When Ag7Zn3 [C2/m] (under biaxial strain of -3% in the (001) plane) is calculated with r²SCAN, the longest Ag–neighbour distance in the first coordination sphere is 2.981 Å and the strain component in the direction normal to (001) is 4.599 %.